Calculated properties

| Crystal | Symmetry | System | Theory | Remark | Result |
|---|---|---|---|---|---|
| A15 Nb3Ge | Pm-3n | dilute Ga solute | r2SCAN | it replaces Ge | solution energy at the solubility limit 0.05 eV; solute misfit volume 0.7 Å³ per solute atom |
| FeSi-type cobalt monosilicide | - | single antimony impurity atom | r2SCAN | it replaces Si | solution energy at the solubility limit 2.21 eV; solute misfit volume 9.7 Å³ per solute atom |
| anti-ThCr2Si2-type BiLa2O2 | - | single sulfur impurity atom | r2SCAN | it replaces Bi | solution energy at the solubility limit 1.38 eV; solute misfit volume -8.4 Å³ per solute atom |
| B31 nickel monosilicide | - | dilute boron on the silicon site | r2SCAN | - | solution energy at the solubility limit 1.05 eV; solute misfit volume -6.6 Å³ per solute atom |
| hexagonal N2SiTi3 | P63/mmc | single magnesium impurity atom | r2SCAN | it replaces Ti | solution energy at the solubility limit 0.30 eV; solute misfit volume 0.3 Å³ per solute atom |
| orthorhombic Sc2Te | Pnma | single silicon impurity atom | r2SCAN | it replaces Te | solution energy at the solubility limit 0.00 eV; solute misfit volume -7.3 Å³ per solute atom |
| hexagonal BLuNi4 | P6/mmm | single chromium impurity atom | r2SCAN | it replaces Ni | solution energy at the solubility limit 0.40 eV; solute misfit volume 4.9 Å³ per solute atom; magnetic moment m of the solute 3.1 μ_B |
| cubic Ga4Ir4Sr3 | I-43m | single aluminum impurity atom | r2SCAN | it replaces Ga | solution energy at the solubility limit 0.40 eV; solute misfit volume 0.2 Å³ per solute atom |
| BaMo6S8 | R-3 | dilute Pd solute | r2SCAN | it replaces Mo | solution energy at the solubility limit 1.18 eV; solute misfit volume -3.0 Å³ per solute atom |
| NbAs | I41md | dilute La solute | r2SCAN | it replaces Nb | solution energy at the solubility limit 3.83 eV; solute misfit volume 19.8 Å³ per solute atom |
| hexagonal NiSb3Ti5 | P63/mcm | single silicon impurity atom | r2SCAN | it replaces Ni | solution energy at the solubility limit -0.12 eV; solute misfit volume 1.9 Å³ per solute atom |
| hexagonal GaPtTh | P-62m | single antimony impurity atom | r2SCAN | it replaces Ga | solution energy at the solubility limit 0.82 eV; solute misfit volume 8.8 Å³ per solute atom |